DFT results

r2SCAN gives the neutral Ta vacancy in TaNiAs (space group Pnma, No. 62) (at the Ta-rich extreme) a formation energy of 0.72 eV.